Simulation summary

formula & symmetry & method & resistivity times mean free path along worst axis [×10⁻¹⁶ Ω m²] \\
\hline
P2 Rh1 Sr3 & Pnma & r²SCAN+rVV10 & 732 \\